Computed values

r2SCAN predicts that Ga2Cu9Ge (P4/mmm) has a bare intraband plasma frequency ħω_p of 7.86 eV, a lowest principal unscreened plasma frequency of 7.55 eV, a lowest volume plasmon energy Ep of 16.62 eV, a quasi-static Q_LSPR (−ε1/ε2) at 633 nm of 1.7, a solar absorptance of an opaque sample of 21 % and a VLT (10 nm film) of 36 %.